Computed values

With PET-OMAD-S+D3(BJ) (machine-learned potential), we obtain for N2O (Pnma) a unit cell volume of 191.3 Å³, a number of formula units Z of 4 and a volume per atom of 15.94 Å³.
With r2SCAN+rVV10, we obtain for trigonal GeI₂ (P3m1, trigonal) a unit cell volume of 319.8 Å³ and a number of atoms in the cell of 9.
Calculations on CsFeBO3 (P212121) with PBE+U yield a unit-cell volume (Z = 4) of 389.0 Å³ and a volume per atom of 16.21 Å³.
With r2SCAN, we obtain for trigonal barium manganese technetium oxide Ba₂MnTcO₆ (P3̄m1, trigonal) a cell volume (20 atoms) of 266.6 Å³.
With SevenNet-l3i5 (machine-learned potential), we obtain for monoclinic sodium gallium niobium oxide Na₈GaNbO₈ (C2/m, monoclinic) a volume of the conventional unit cell (36 atoms) of 560.5 Å³ and a volume per atom of 15.57 Å³.
With rVV10, we obtain for VSn3Se8 (P2/m) a unit-cell volume (Z = 1) of 305.6 Å³.
With r2SCAN, we obtain for tetragonal Nd-Tb-Zn compound NdTb₃Zn₂ (P4/mmm, tetragonal) a cell volume V of 158.0 Å³ and a number of atoms in the cell of 6.
Calculations on cubic molybdenum cobalt nickel silicide Mo₂CoNiSi₂ (F4̄3m, cubic) with PBEsol yield a cell volume (96 atoms) of 1338 Å³.
Calculations on orthorhombic tantalum silicide TaSi (Cmmm, orthorhombic) with PW91 yield a conventional cell volume of 63.73 Å³ and a number of atoms in the cell of 4.
With PBEsol, we obtain for trigonal molybdenum niobium nitride MoNbN (P3m1, trigonal) a conventional cell volume of 38.24 Å³ and a number of atoms in the cell of 3.
Calculations on rock-salt GaN (Fm3̄m, cubic) with LDA yield a conventional cell volume (Z = 4) of 74.28 Å³.
With r2SCAN+rVV10, we obtain for Tl2Dy2NpS6 (C2/m) a conventional cell volume (22 atoms) of 612.3 Å³.
Calculations on rhombohedral Ag₂NbSbO₆ (R3, rhombohedral) with r2SCAN yield a unit cell volume (hexagonal axes, Z = 3) of 410.4 Å³.
Calculations on monoclinic strontium niobium molybdenum oxide Sr₂NbMoO₆ (P2₁/c, monoclinic) with r2SCAN+U yield a cell volume (20 atoms) of 262.2 Å³.
With PBEsol, we obtain for monoclinic ScOF (P21/c) a volume of the unit cell of 135.6 Å³ and a number of atoms in the cell of 12.
Calculations on tetragonal lead zirconium titanium oxide Pb₃ZrTi₂O₉ (P4mm, tetragonal) with r2SCAN yield a unit cell volume of 202.0 Å³ and a number of formula units Z of 1.
With SevenNet-0 (machine-learned potential), we obtain for tetragonal SrSnO₃ a volume of the unit cell (Z = 4) of 275.2 Å³.
Calculations on monoclinic cadmium mercury zinc telluride CdHgZn₂Te₄ (Cm, monoclinic) with B3LYP yield a unit cell volume (16 atoms) of 540.0 Å³.
With TM, we obtain for tetragonal Sr-Pd-Ga-Al compound SrPd₂GaAl (I4̄m2, tetragonal) a unit-cell volume of 197.9 Å³ and a number of formula units Z of 2.
Calculations on tetragonal lutetium copper cobalt phosphide LuCuCoP₂ (I4̄m2, tetragonal) with PBEsol yield a volume of the unit cell (Z = 2) of 135.0 Å³ and a volume per atom of 13.50 Å³.
With PET-OMat-S (machine-learned potential), we obtain for tetragonal tin germanide SnGe₃ (P4̄m2, tetragonal) a unit cell volume of 108.0 Å³, a number of formula units Z of 1 and a volume per atom of 27.00 Å³.
With r2SCAN, we obtain for KH3Se2O6 (Pbcn) a unit cell volume (48 atoms) of 637.0 Å³ and a volume per atom of 13.27 Å³.
With r2SCAN, we obtain for orthorhombic indium aluminum tantalum oxide InAl₇Ta₁₆O₄₈ (Fmmm, orthorhombic) a unit-cell volume of 3136 Å³ and a number of formula units Z of 4.
Calculations on monoclinic Ru₂P₂SeS (P2₁, monoclinic) with r2SCAN yield a volume of the unit cell of 191.3 Å³ and a number of formula units Z of 2.
With optB88-vdW, we obtain for Heusler Co2FeGe (Fm-3m) a cell volume V of 188.0 Å³, a number of formula units Z of 4 and a volume per atom of 11.75 Å³.
With r2SCAN, we obtain for cubic Rh-Mn-Ga compound Rh₂MnGa (Fm3̄m, cubic) a conventional cell volume (16 atoms) of 218.7 Å³ and a volume per atom of 13.67 Å³.
With MS2, we obtain for tetragonal ZrSiS (P4/nmm, tetragonal) a cell volume V of 101.6 Å³ and a number of formula units Z of 2.
Calculations on TeBr3 (Cm) with optB88-vdW yield a unit cell volume of 557.0 Å³ and a number of formula units Z of 4.
With r2SCAN+rVV10, we obtain for ScZrRuCo (P4mm) a volume of the conventional unit cell of 64.21 Å³ and a number of formula units Z of 1.
With PBEsol, we obtain for Sc4SeTe2 (R-3m) a cell volume (hexagonal axes) of 493.7 Å³, a number of atoms in the cell of 21 and a volume per atom of 23.51 Å³.
With r2SCAN, we obtain for monoclinic lead cadmium selenide Pb₅CdSe₆ (C2/m, monoclinic) a unit cell volume (24 atoms) of 682.3 Å³.
Calculations on Ga2AlSbAs2 (I-4m2) with PBE yield a unit cell volume of 308.1 Å³ and a number of atoms in the cell of 12.